{"compound": "Ge5 S1 Te4", "space_group": "C2/m, No. 12", "method": "SevenNet-l3i5 (machine-learned potential)", "volume of the unit cell [Å³]": 512.7, "number of formula units Z": 2}
{"compound": "Ni1 Sb5 V3", "space_group": "P1̄, No. 2", "method": "r²SCAN+rVV10", "unit cell volume (Z = 2) [Å³]": 373.5, "volume per atom [Å³]": 20.75}
{"compound": "Re1 Te3", "space_group": "I4mm, No. 107", "method": "r²SCAN+rVV10", "cell volume V (48 atoms) [Å³]": 1536}
{"compound": "Al2 Hg1 S4", "space_group": "Fd3̄m, No. 227", "method": "DFT-PBEsol", "unit cell volume (Z = 8) [Å³]": 1085}
{"compound": "O4 Ti1 Zr1", "space_group": "I4̄m2, No. 119", "method": "DFT-r2SCAN", "unit cell volume (12 atoms) [Å³]": 154.9, "volume per atom [Å³]": 12.91}
{"compound": "Nb2Mo", "space_group": "I4/mmm", "method": "SG4", "conventional cell volume [Å³]": 100.1, "number of formula units Z": 2}
{"compound": "Cu6 Si1", "space_group": "R3̄m, No. 166", "method": "r²SCAN+rVV10", "unit cell volume (hexagonal axes, 21 atoms) [Å³]": 240.4, "volume per atom [Å³]": 11.45}
{"compound": "Pb1 S4 Sr3", "space_group": "P4/mmm, No. 123", "method": "DFT (LDA)", "volume of the conventional unit cell [Å³]": 205.6, "number of formula units Z": 1}
{"compound": "Sn4Zn2Se5Te", "space_group": "P3m1", "method": "DFT-PBEsol", "volume of the conventional unit cell [Å³]": 375.3, "number of formula units Z": 1}
{"compound": "Be3AlV2O8", "space_group": "P21/m", "method": "r²SCAN+U", "unit-cell volume (28 atoms) [Å³]": 238.8, "volume per atom [Å³]": 8.530}
{"compound": "CaZrO3", "space_group": "Amm2", "method": "DFT-PBEsol", "volume of the unit cell (Z = 2) [Å³]": 139.4, "volume per atom [Å³]": 13.94}
{"compound": "calcite-type VBO₃", "method": "DFT-PBE", "unit-cell volume (hexagonal axes, Z = 6) [Å³]": 273.0}